Within r2SCAN+U, Sr3Ni2PuO9 (P-3m1, No. 164) is found to have a net magnetization of 0.25 T and a spin polarisation P(E_F) of 100 %. Within DFT-r2SCAN, LaUPu2O8 (Pmmm, No. 47) is found to have a net magnetization of 0.64 T and a spin polarisation P(E_F) of 100 %. Within r2SCAN+U, RbV3F9 (P6/mmm, No. 191) is found to have a net magnetization of 0.43 T and a spin polarisation P(E_F) of 100 %. Within DFT-r2SCAN, Eu3ReO6 (P21/c, No. 14) is found to have a net magnetization of 1.83 T and a spin polarisation P(E_F) of 100 %. Within DFT-r2SCAN, MnNiAs (F-43m, No. 216) is found to have a net magnetization of 1.06 T and a spin polarisation P(E_F) of 81 %. Within r2SCAN+rVV10, Tl2Mn2SbSe6 (C2/m, No. 12) is found to have a net magnetization of 0.29 T and a spin polarisation P(E_F) of 91 %. SrPa2PuO8 (I-4m2, No. 119) was studied in DFT-r2SCAN, where its net magnetization equals 0.29 T. CeYS2 (R-3m, No. 166) was studied in DFT-r2SCAN, where its net magnetization equals 0.16 T and its spin polarisation P(E_F) equals 22 %. Within DFT-r2SCAN, Y4Sc3 (I4/mmm, No. 139) is found to have a net magnetization of 0.036 T and a spin polarisation P(E_F) of 22 %. Within DFT-r2SCAN, Fe3Al (P4/mmm, No. 123) is found to have a net magnetization of 1.77 T and a spin polarisation P(E_F) of -24 %. When Fe3Al (Fm-3m) is measured, the saturation magnetisation is 1.4 T. HfRuPtCu (Pmmm, No. 47) was studied in DFT-r2SCAN, where its net magnetization equals 0.077 T and its spin polarisation P(E_F) equals -49 %. ThCoGe (Cmcm, No. 63) was studied in DFT-r2SCAN, where its net magnetization equals 0.15 T and its spin polarisation P(E_F) equals -50 %.